Ba$_2$(C$_2$O$_4$)(O$_2$) in C2/m, no. 12 by r²SCAN => unit cell volume (Z = 2) 326.8 Å³
CdSnS$_2$ in C2/m, no. 12 by r²SCAN => unit cell volume (16 atoms) 359.1 Å³
HfTa$_2$ON$_4$ in Cmcm, no. 63 by r²SCAN => unit cell volume (Z = 4) 426.6 Å³
ScAsSSe$_3$ in P1, no. 1 by TM => unit cell volume (Z = 1) 151.7 Å³
HCrSe$_2$ in Cmcm, no. 63 by LDA => unit cell volume (16 atoms) 282.6 Å³
C7H7MnN7O in Cc by r2SCAN+rVV10 => unit cell volume 962.3 Å³, number of atoms in the cell 92, volume per atom 10.46 Å³
Pt$_2$AuCu$_3$ in P4/mmm, no. 123 by HSE => unit cell volume (Z = 1) 83.25 Å³, volume per atom 13.87 Å³
SnSi$_2$Ge$_3$ in I$\bar{4}$m2, no. 119 by r²SCAN => unit cell volume 282.8 Å³, number of formula units Z 2, volume per atom 23.57 Å³
TaTi$_2$Al$_4$ in I4/mmm, no. 139 by TM => unit cell volume (14 atoms) 224.2 Å³
Mo by TPSS => unit cell volume 31.33 Å³, number of atoms in the cell 2
La$_2$BiSbO$_8$ in C2, no. 5 by GGA-PBEsol => unit cell volume 341.6 Å³, number of formula units Z 2
CdO in Fm-3m by GGA-PBEsol => unit cell volume 104.0 Å³, number of atoms in the cell 8
Ga$_2$B$_2$N$_3$As in Cm, no. 8 by GGA-PBEsol => unit cell volume (Z = 2) 168.1 Å³
hexagonal ZnSe by GGA-PBEsol => unit cell volume (4 atoms) 89.31 Å³
Ca$_2$MgCu$_2$ in Immm, no. 71 by r²SCAN => unit cell volume (Z = 2) 229.4 Å³, volume per atom 22.94 Å³
ordered In$_{0.125}$Ga$_{0.625}$Al$_{0.25}$S in P3m1, no. 156 by LDA => unit cell volume 336.9 Å³, number of atoms in the cell 16
Rb2KNaCu2As2 in Pm by PET-OMat-S (machine-learned potential) => unit cell volume (8 atoms) 232.0 Å³
Cu$_4$Ge$_2$S$_2$Te$_3$Se in P1, no. 1 by r²SCAN => unit cell volume 275.3 Å³, number of formula units Z 1
SnPbGe$_7$Si in Cm, no. 8 by GGA-PBEsol => unit cell volume (20 atoms) 502.8 Å³
AuCu$_2$Zn in P4/mmm, no. 123 by optB88-vdW => unit cell volume (Z = 1) 55.69 Å³, volume per atom 13.92 Å³
C14 HfCr$_2$ by r²SCAN => unit cell volume (12 atoms) 187.4 Å³
BaSr$_4$Ca$_4$ in I4/mmm, no. 139 by GGA-PBEsol => unit cell volume 852.5 Å³, number of atoms in the cell 18
Cu1 Rh2 Ru1 Zr8 in I4/mmm by GGA-PBEsol => unit cell volume 447.4 Å³, number of formula units Z 2
ScCuSTe in Pmm2, no. 25 by GGA-PBEsol => unit cell volume 82.66 Å³, number of formula units Z 1, volume per atom 20.67 Å³
CaS$_2$ in I4/mcm, no. 140 by r²SCAN => unit cell volume 252.1 Å³, number of atoms in the cell 12
ordered Fe$_2$Sb$_{0.5}$As$_{0.5}$ in Imma, no. 74 by GGA-PBEsol => unit cell volume (24 atoms) 333.8 Å³, volume per atom 13.91 Å³
CuInS$_2$ in P3m1, no. 156 by r²SCAN => unit cell volume 85.16 Å³, number of formula units Z 1, volume per atom 21.29 Å³
ZrPtZnIn in Imm2, no. 44 by GGA-PBEsol => unit cell volume 140.3 Å³, number of atoms in the cell 8
Cu4Se3 in I41/amd by GGA-PBEsol => unit cell volume (Z = 4) 611.5 Å³, volume per atom 21.84 Å³
Cd$_3$SeTe$_2$ in C222, no. 21 by LDA => unit cell volume 332.0 Å³, number of atoms in the cell 12
NbTiN2 in P-6m2 by LDA => unit cell volume 38.84 Å³, number of formula units Z 1
ZrNi$_2$Sn in P6$_3$/mmc, no. 194 by WC => unit cell volume (Z = 2) 124.6 Å³, volume per atom 15.58 Å³